DFT results

| compound | symmetry | system | theory | remark | E_vac − EF [eV] |
|---|---|---|---|---|---|
| Ca2MgNi2 | Immm | (100) surface, 10.3 Å film | DFT (r2SCAN) | - | 3.04 |
| Cu6Al | R-3m | (11-20) surface, 6.5 Å film | DFT (r2SCAN) | - | 4.36 |
| Ag6VF12 | R-3 | (11-20) surface, ending in Ag over F and AgF | DFT (r2SCAN) | - | 6.19 |
| YPd2B2C | I4/mmm | (101) surface | DFT (r2SCAN) | - | 2.84 |
| SmAuSn | P6_3mc | (0001) surface, Sm-terminated, with Sn beneath | DFT (r2SCAN) | - | 3.14 |
| Pt4AlSi3 | Pm | (001) surface, ending in Si over Pt | DFT (r2SCAN) | - | 4.64 |
| CaMg2Cu4 | - | (100) film, about 13 Å thick (on the ordered crystal's own axes), with Li for the outermost Cu | DFT (PBEsol) | - | 2.98 |
| LaIr5 | P6/mmm | (11-20) surface, ending in half a plane of Ir over LaIr3 | DFT (r2SCAN) | - | 4.19 |
| BaPt4B4 | I4/m | (001) surface, 3.5 Å film | HISS | - | 3.70 |
| IrTe5 | - | (010) slab, about 8 Å thick, with S for the outermost Te | hybrid DFT (HSE06) | doubtful | 5.37 |
| TbPd2Si2 | I4/mmm | (001) surface, terminated by a half layer of Si, with 2 Pd beneath | DFT (r2SCAN) | - | 4.75 |
| Sc7Te | Cmcm | (010) surface, terminated by 2 Sc, with Sc beneath | DFT (r2SCAN) | - | 3.31 |